First-principles data

YScN2 in R-3m was studied in the study of doping limits (r2SCAN, against HSE06's band edges), where its n-type doping limit below the conduction-band bottom equals -2.22 eV, its p-type doping limit above the valence-band top equals 0.02 eV and its lower doping limit equals -2.22 eV.

ZnAl2GeN4 in I-42m was studied in the study of doping limits (r2SCAN, against HSE06's band edges), where its n-type doping limit below the conduction-band bottom equals 1.15 eV and its p-type doping limit above the valence-band top equals 2.06 eV.

Within the study of doping limits (r2SCAN, against HSE06's band edges), InAlSe3 in P61 is found to have a n-type doping limit below the conduction-band bottom of 0.08 eV, a p-type doping limit above the valence-band top of 0.52 eV and a lower doping limit of 0.08 eV.

BiSiTe3 in P-31m was studied in the study of doping limits (r2SCAN+rVV10, against HSE06's band edges), where its n-type doping limit below the conduction-band bottom equals 0.20 eV and its p-type doping limit above the valence-band top equals -0.34 eV.